First-principles data

Formula & Symmetry & Method & Result & expt. \\
\hline
Y$_3$CuIn$_5$ & #189 & DFT (r2SCAN) & energy above the ground-state hull 5 meV per atom; E$_{coh}$ 3.70 eV atom⁻¹; density of states at the Fermi level 0.40 per eV per atom; unenhanced Sommerfeld coefficient γ 8.46 mJ/(mol K²); crystal density 6.97 g/cm^3 & - \\
Ca$_6$Ir$_7$Al$_{16}$ & #225 & DFT (r2SCAN) & energy above the ground-state hull 0.0 meV per atom; E$_{coh}$ 4.95 eV atom⁻¹; density of states at the Fermi level 0.27 per eV per atom; unenhanced Sommerfeld coefficient γ 18.6 mJ/(mol K²); crystal density 6.69 g/cm^3; ΔH$_f$ (incl. SOC) -0.814 eV atom⁻¹ & - \\
Mg$_6$Zn$_6$In & #71 & DFT (r2SCAN) & energy above the ground-state hull 99 meV per atom; E$_{coh}$ 1.70 eV atom⁻¹; density of states at the Fermi level 0.38 per eV per atom; unenhanced Sommerfeld coefficient γ 11.6 mJ/(mol K²); crystal density 4.50 g/cm^3 & - \\
Y$_4$Fe$_3$B$_6$ & #12 & DFT (r2SCAN) & energy above the ground-state hull 75 meV per atom; E$_{coh}$ 5.57 eV atom⁻¹; density of states at the Fermi level 0.28 per eV per atom; unenhanced Sommerfeld coefficient γ 8.5 mJ/(mol K²); crystal density 5.40 g/cm^3 & - \\
Am$_2$MoN$_4$ & #70 & DFT (r2SCAN) & energy above the ground-state hull 0.0 meV per atom; E$_{coh}$ 5.23 eV atom⁻¹; density of states at the Fermi level 0.53 per eV per atom; unenhanced Sommerfeld coefficient γ 8.75 mJ/(mol K²); crystal density 9.81 g/cm^3; ΔH$_f$ (incl. SOC) -1.083 eV atom⁻¹ & - \\
La$_5$Cu$_2$Ag$_5$ & #12 & DFT (r2SCAN) & energy above the ground-state hull 38 meV per atom; E$_{coh}$ 3.70 eV atom⁻¹; density of states at the Fermi level 0.76 per eV per atom; unenhanced Sommerfeld coefficient γ 21.5 mJ/(mol K²); crystal density 7.30 g/cm^3 & - \\
LuNiOsSi$_2$ & #119 & DFT (r2SCAN) & energy above the ground-state hull 2 meV per atom; E$_{coh}$ 6.08 eV atom⁻¹; density of states at the Fermi level 0.37 per eV per atom; unenhanced Sommerfeld coefficient γ 4.30 mJ/(mol K²); crystal density 10.47 g/cm^3; ΔH$_f$ (incl. SOC) -0.783 eV atom⁻¹ & - \\
ordered IrSn$_{0.5}$Ge$_{0.5}$ & #59 & DFT (r2SCAN) & energy above the ground-state hull 8 meV per atom; E$_{coh}$ 5.66 eV atom⁻¹; density of states at the Fermi level 0.29 per eV per atom; unenhanced Sommerfeld coefficient γ 1.34 mJ/(mol K²); crystal density 13.64 g/cm^3; ΔH$_f$ (incl. SOC) -0.281 eV atom⁻¹ & - \\
aurostibite (AuSb$_2$) & - & DFT (r2SCAN) & energy above the ground-state hull 0.0 meV per atom; E$_{coh}$ 2.90 eV atom⁻¹; density of states at the Fermi level 0.42 per eV per atom; unenhanced Sommerfeld coefficient γ 3.00 mJ/(mol K²); crystal density 9.58 g/cm^3; ΔH$_f$ (incl. SOC) -0.072 eV atom⁻¹ & density = 9.9 g/cm³ (aurostibnite), formation enthalpy = -19.5 kJ/mol (298 K) \\
Sc$_2$CoAg & #123 & DFT (r2SCAN) & energy above the ground-state hull 0.0 meV per atom; E$_{coh}$ 4.23 eV atom⁻¹; density of states at the Fermi level 0.57 per eV per atom; unenhanced Sommerfeld coefficient γ 5.32 mJ/(mol K²); crystal density 6.00 g/cm^3 & - \\
Hf2TiTaN & P4/mmm & DFT (r2SCAN) & energy above the ground-state hull 99 meV per atom; E$_{coh}$ 6.80 eV atom⁻¹; density of states at the Fermi level 0.56 per eV per atom; unenhanced Sommerfeld coefficient γ 6.60 mJ/(mol K²); crystal density 12.11 g/cm^3; ΔH$_f$ (incl. SOC) -0.770 eV atom⁻¹ & - \\
W$_5$NiIr$_6$ & #71 & DFT (r2SCAN) & energy above the ground-state hull 71 meV per atom; E$_{coh}$ 7.50 eV atom⁻¹; density of states at the Fermi level 0.53 per eV per atom; unenhanced Sommerfeld coefficient γ 14.9 mJ/(mol K²); crystal density 20.3 g/cm^3; ΔH$_f$ (incl. SOC) -0.226 eV atom⁻¹ & - \\
Ca$_4$Cu$_3$Au & #25 & DFT (r2SCAN) & energy above the ground-state hull 15 meV per atom; E$_{coh}$ 3.23 eV atom⁻¹; density of states at the Fermi level 0.53 per eV per atom; unenhanced Sommerfeld coefficient γ 10.08 mJ/(mol K²); crystal density 4.72 g/cm^3; ΔH$_f$ (incl. SOC) -0.303 eV atom⁻¹ & - \\
PdPt$_7$Ge$_2$Bi$_2$ & #139 & DFT (r2SCAN) & energy above the ground-state hull 77 meV per atom; E$_{coh}$ 4.93 eV atom⁻¹; density of states at the Fermi level 0.50 per eV per atom; unenhanced Sommerfeld coefficient γ 14.2 mJ/(mol K²); crystal density 14.41 g/cm^3; ΔH$_f$ (incl. SOC) -0.198 eV atom⁻¹ & - \\
AgBi2S4 & Fd-3m & r2SCAN+rVV10 & energy above the ground-state hull 101 meV per atom; E$_{coh}$ 3.19 eV atom⁻¹; density of states at the Fermi level 0.49 per eV per atom; unenhanced Sommerfeld coefficient γ 8.05 mJ/(mol K²); crystal density 6.09 g/cm^3; ΔH$_f$ (incl. SOC) -0.162 eV atom⁻¹ & - \\
La$_5$Rh$_2$Ga$_5$ & #12 & DFT (r2SCAN) & energy above the ground-state hull 104 meV per atom; E$_{coh}$ 4.42 eV atom⁻¹; density of states at the Fermi level 0.80 per eV per atom; unenhanced Sommerfeld coefficient γ 22.7 mJ/(mol K²); crystal density 6.96 g/cm^3 & - \\
CaNiSn & C2/m & DFT (r2SCAN) & energy above the ground-state hull 14 meV per atom; E$_{coh}$ 3.82 eV atom⁻¹; density of states at the Fermi level 0.55 per eV per atom; unenhanced Sommerfeld coefficient γ 3.90 mJ/(mol K²); crystal density 5.43 g/cm^3; ΔH$_f$ (incl. SOC) -0.488 eV atom⁻¹ & - \\
Ce$_2$RuAl & #185 & DFT (r2SCAN) & energy above the ground-state hull 0.0 meV per atom; E$_{coh}$ 4.99 eV atom⁻¹; density of states at the Fermi level 1.06 per eV per atom; unenhanced Sommerfeld coefficient γ 9.96 mJ/(mol K²); crystal density 7.80 g/cm^3 & - \\
Zr$_5$FeSb$_3$ & #193 & DFT (r2SCAN) & energy above the ground-state hull 19 meV per atom; E$_{coh}$ 5.22 eV atom⁻¹; density of states at the Fermi level 0.56 per eV per atom; unenhanced Sommerfeld coefficient γ 11.88 mJ/(mol K²); crystal density 7.76 g/cm^3; ΔH$_f$ (incl. SOC) -0.696 eV atom⁻¹ & - \\
Y$_2$RhPd & #26 & DFT (r2SCAN) & energy above the ground-state hull 20 meV per atom; E$_{coh}$ 5.32 eV atom⁻¹; density of states at the Fermi level 0.58 per eV per atom; unenhanced Sommerfeld coefficient γ 5.44 mJ/(mol K²); crystal density 7.43 g/cm^3 & - \\
CaRhPN & P4/nmm & DFT (r2SCAN) & energy above the ground-state hull 0.0 meV per atom; E$_{coh}$ 5.16 eV atom⁻¹; density of states at the Fermi level 0.19 per eV per atom; unenhanced Sommerfeld coefficient γ 1.76 mJ/(mol K²); crystal density 5.24 g/cm^3 & - \\
Na$_2$YIrO$_6$ & #14 & DFT (r2SCAN) & energy above the ground-state hull 48 meV per atom; E$_{coh}$ 4.87 eV atom⁻¹; density of states at the Fermi level 0.44 per eV per atom; unenhanced Sommerfeld coefficient γ 10.3 mJ/(mol K²); crystal density 5.60 g/cm^3; ΔH$_f$ (incl. SOC) -1.837 eV atom⁻¹ & - \\
Sc$_{15}$C$_{19}$ & #128 & DFT (r2SCAN) & energy above the ground-state hull 0.0 meV per atom; E$_{coh}$ 6.59 eV atom⁻¹; density of states at the Fermi level 0.27 per eV per atom; unenhanced Sommerfeld coefficient γ 21.8 mJ/(mol K²); crystal density 3.61 g/cm^3 & - \\
Ca$_7$In$_3$O$_2$ & #65 & DFT (r2SCAN) & energy above the ground-state hull 0.0 meV per atom; E$_{coh}$ 3.70 eV atom⁻¹; density of states at the Fermi level 0.29 per eV per atom; unenhanced Sommerfeld coefficient γ 8.3 mJ/(mol K²); crystal density 3.86 g/cm^3 & - \\
Rh2HfSi & Cmcm & DFT (r2SCAN) & energy above the ground-state hull 20 meV per atom; E$_{coh}$ 6.51 eV atom⁻¹; density of states at the Fermi level 0.53 per eV per atom; unenhanced Sommerfeld coefficient γ 4.96 mJ/(mol K²); crystal density 11.33 g/cm^3; ΔH$_f$ (incl. SOC) -1.030 eV atom⁻¹ & - \\
Pd$_3$Au$_2$Zn & #65 & DFT (r2SCAN) & energy above the ground-state hull 10 meV per atom; E$_{coh}$ 3.73 eV atom⁻¹; density of states at the Fermi level 0.19 per eV per atom; unenhanced Sommerfeld coefficient γ 2.70 mJ/(mol K²); crystal density 13.85 g/cm^3; ΔH$_f$ (incl. SOC) -0.295 eV atom⁻¹ & - \\
Mg & #229 & DFT (r2SCAN) & energy above the ground-state hull 29 meV per atom; E$_{coh}$ 1.68 eV atom⁻¹; density of states at the Fermi level 0.38 per eV per atom; unenhanced Sommerfeld coefficient γ 0.90 mJ/(mol K²); crystal density 1.79 g/cm^3 & Mg (P63/mmc): cohesive energy = 1.53 eV per atom, Sommerfeld coefficient = 1.36 mJ/(mol K²) (low-temperature specific heat), density = 1.74 g/cm³ (cast) \\
Sc$_2$Ni$_3$Zn$_2$ & #166 & DFT (r2SCAN) & energy above the ground-state hull 91 meV per atom; E$_{coh}$ 3.93 eV atom⁻¹; density of states at the Fermi level 0.49 per eV per atom; unenhanced Sommerfeld coefficient γ 8.12 mJ/(mol K²); crystal density 6.42 g/cm^3 & - \\
Sc$_2$HfIr & #63 & DFT (r2SCAN) & energy above the ground-state hull 109 meV per atom; E$_{coh}$ 5.96 eV atom⁻¹; density of states at the Fermi level 0.79 per eV per atom; unenhanced Sommerfeld coefficient γ 7.48 mJ/(mol K²); crystal density 9.12 g/cm^3; ΔH$_f$ (incl. SOC) -0.571 eV atom⁻¹ & - \\
Rh$_4$Sn$_5$ & #69 & DFT (r2SCAN) & energy above the ground-state hull 44 meV per atom; E$_{coh}$ 4.65 eV atom⁻¹; density of states at the Fermi level 0.33 per eV per atom; unenhanced Sommerfeld coefficient γ 7.11 mJ/(mol K²); crystal density 9.51 g/cm^3; ΔH$_f$ (incl. SOC) -0.414 eV atom⁻¹ & - \\
Mg$_2$Co & #140 & DFT (r2SCAN) & energy above the ground-state hull 104 meV per atom; E$_{coh}$ 2.61 eV atom⁻¹; density of states at the Fermi level 0.40 per eV per atom; unenhanced Sommerfeld coefficient γ 2.85 mJ/(mol K²); crystal density 3.46 g/cm^3 & - \\
Sr2Zn7Al & P-4m2 & DFT (r2SCAN) & energy above the ground-state hull 18 meV per atom; E$_{coh}$ 2.01 eV atom⁻¹; density of states at the Fermi level 0.45 per eV per atom; unenhanced Sommerfeld coefficient γ 10.6 mJ/(mol K²); crystal density 5.45 g/cm^3 & - \\